BaAg$_{2}$HfSe$_{2}$S$_{2}$ (#5)
functional: DFT-PBEsol
unit cell volume (16 atoms): 407.2 Å³
volume per atom: 25.45 Å³

Ti2Mn3PdCd2 (Fmmm)
functional: DFT-PBEsol
remark: doubtful
unit cell volume: 472.7 Å³
number of formula units Z: 4

Fe$_{6}$GeSi (#123)
functional: PET-OMat-S (machine-learned potential)
unit cell volume: 93.63 Å³
number of formula units Z: 1
volume per atom: 11.70 Å³

In$_{3}$SbS$_{3}$ (#8)
functional: DFT-PBEsol
unit cell volume (Z = 2): 427.2 Å³
volume per atom: 30.52 Å³

Fe$_{2}$TiO$_{5}$ (ferric titanate) (#63)
functional: r²SCAN+U+rVV10
unit cell volume (32 atoms): 364.2 Å³

KScNb$_{2}$O$_{6}$ (#123)
functional: DFT-PBE
unit cell volume (10 atoms): 128.3 Å³
volume per atom: 12.83 Å³

Sc$_{6}$C$_{2}$AsS$_{3}$ (#12)
functional: DFT-r2SCAN
unit cell volume (24 atoms): 398.4 Å³

orthorhombic ZnSiN2 (Pna21)
functional: PBE0
unit cell volume: 164.6 Å³
number of formula units Z: 4

LiPF6 (Fm-3m)
functional: DFT-r2SCAN
unit cell volume: 381.3 Å³
number of formula units Z: 4

ordered LiTa$_{0.5}$Nb$_{0.5}$O$_{3}$ (#146)
functional: DFT-r2SCAN
unit cell volume (hexagonal axes, 30 atoms): 316.2 Å³

Bi$_{2}$SO$_{6}$ (#15)
functional: DFT-r2SCAN
unit cell volume: 472.2 Å³
number of atoms in the cell: 36

Sr$_{2}$GeO$_{4}$ (strontium orthogermanate) (#11)
functional: r²SCAN+D3(BJ)-ATM
unit cell volume (Z = 2): 217.3 Å³